| Formula | Symmetry | Case | Method | Remark | Result |
|---|---|---|---|---|---|
| ScZrIn | P63/mmc | - | r2SCAN | - | D(E) averaged from about 0.2 eV below to about 0.2 eV above EF 1.343 states/eV per atom; direction-averaged Drude plasma frequency 3.504 eV; Drude plasma frequency for light polarized in the basal plane 2.620 eV; intraband plasma frequency ωp (E ∥ c) 4.807 eV; directionally averaged resistivity–mean free path product 11.67 10⁻¹⁶ Ω m²; bulk resistivity × MFP, basal plane 17.70 10⁻¹⁶ Ω m² |
| (101) C11b Ti2Pd surface | - | 5.9 Å thin film | r2SCAN | - | D(E) averaged from about 0.2 eV below to about 0.2 eV above EF 1.203 states/eV per atom |
| tetragonal Mg2Pt4Pd2B | #139 | - | HSE06 | - | D(E) averaged from about 0.2 eV below to about 0.2 eV above EF 0.248 states/eV per atom |
| tetragonal MgZr4Ag | #123 | with the lattice vectors of MgZr4Cu | LDA (VWN) | - | D(E) averaged from about 0.2 eV below to about 0.2 eV above EF 0.987 states/eV per atom |
| tetragonal Au2AgCoIn2 | #115 | - | optB88-vdW | not the ground state | D(E) averaged from about 0.2 eV below to about 0.2 eV above EF 0.632 states/eV per atom; near-EF spin polarization -39.83 %; highest spin magnetic moment among all atomic sites 1.732 μ_B |
| tetragonal CaAuZn2Si | #107 | - | PBEsol | - | D(E) averaged from about 0.2 eV below to about 0.2 eV above EF 0.314 states/eV per atom |
| Ti2MoGeSi5 | C2 | - | HSE06 | - | D(E) averaged from about 0.2 eV below to about 0.2 eV above EF 0.224 states/eV per atom |
| Rh | - | uniaxial strain ε = +1% along [110] | PBEsol | - | D(E) averaged from about 0.2 eV below to about 0.2 eV above EF 1.303 states/eV per atom; mean magnitude of the group velocity on the Fermi surface 6.131 10⁵ m/s; energy relative to the unstrained structure 1.926 meV atom⁻¹; uniaxial stress σ (positive in tension) 4.405 GPa |
| orthorhombic HfSTe | #39 | +6.75% [001]/[010] shear strain | v2-sregTM | - | D(E) averaged from about 0.2 eV below to about 0.2 eV above EF 0.209 states/eV per atom |
| rhombohedral Cu3Se2 | #155 | +1.2% biaxial strain parallel to (0001) | AM05 | - | D(E) averaged from about 0.2 eV below to about 0.2 eV above EF 0.804 states/eV per atom |
| tetragonal CdCo3Al2 | #123 | - | LDA | - | D(E) averaged from about 0.2 eV below to about 0.2 eV above EF 0.568 states/eV per atom |
| NbMnTe4 | P2/m | on the lattice of IrMnTe4 | rVV10 | - | D(E) averaged from about 0.2 eV below to about 0.2 eV above EF 0.578 states/eV per atom; near-EF spin polarization 23.26 %; highest spin magnetic moment among all atomic sites 3.385 μ_B |
| orthorhombic ZrTiVN3 | #44 | - | HSE06 | - | D(E) averaged from about 0.2 eV below to about 0.2 eV above EF 0.383 states/eV per atom |
| orthorhombic GeSiC | #46 | at 3 GPa | PBEsol | - | D(E) averaged from about 0.2 eV below to about 0.2 eV above EF 0.379 states/eV per atom |
| hexagonal YSb | #194 | - | TM | doubtful | D(E) averaged from about 0.2 eV below to about 0.2 eV above EF 0.286 states/eV per atom; mean magnitude of the group velocity on the Fermi surface 4.769 10⁵ m/s |
| NdZnIn3 | I4mm | - | mBEEF | - | D(E) averaged from about 0.2 eV below to about 0.2 eV above EF 1.105 states/eV per atom; near-EF spin polarization 77.95 %; highest spin magnetic moment among all atomic sites 3.189 μ_B |